Computed values

With r2SCAN, we obtain for Heusler Pd2MnAl [Fm-3m] (remark: the magnetic order is undecided) a net moment of 4.37 μB/formula unit.

With vdW-DF-cx, we obtain for Mn2ZnAs2 [P-3m1] (remark: in its own antiferromagnetic order) a magnetic moment of 0.00 μB/formula unit.

With r2SCAN, we obtain for Ni2Pd [Immm] a total magnetic moment of 2.0 μB per formula unit.

With r2SCAN, we obtain for KTlSn2O3 [R3] a net magnetic moment of 0.00 μB per formula unit.

Calculations on Fe2Co3NiAlSi [R3m] with r2SCAN yield a total magnetic moment per formula unit of 11.23 μB.

With r²SCAN+rVV10, we obtain for CaBe2P2 [P-3m1] a magnetic moment per formula unit of 0.00 μB.

With r2SCAN, we obtain for NaYTc2O6 [Pmc21] a total spin moment per formula unit of 0.00 μB.

Calculations on Mn7CdO12 [Im-3] with PBE+U yield a net moment of 27.0 μB/formula unit.

With r²SCANh, we obtain for Ba2AgO3 [Immm] a M_tot of 0.00 μB per formula unit.

Calculations on Pt2Ni3Cu [P4/mmm] with PBEsol (remark: another spin order may be lower) yield a total spin moment of 2.12 μB per formula unit.

Calculations on AlMoO3 [P21/c] with r²SCAN+U yield a magnetic moment of 0.00 μB/formula unit.

With PBE+U, we obtain for Ag5CoO4 [Pmn21] a net moment of 0.00 μB/formula unit.

Calculations on TiTc3O12 [R3m] with r2SCAN yield a total magnetic moment per formula unit of 0.00 μB.

Calculations on spinel MgTi2S4 [Fd-3m] with PBE yield a net magnetic moment of 1.83 μB per formula unit.

With PBEsol, we obtain for Ir3VO6 [R3] (remark: another spin order may be lower) a total spin moment of 2.0 μB per formula unit.

Calculations on BaSrCuSi2O7 [P21] with r²SCAN0 (remark: another spin order may be lower) yield a total magnetic moment per formula unit of 1.00 μB.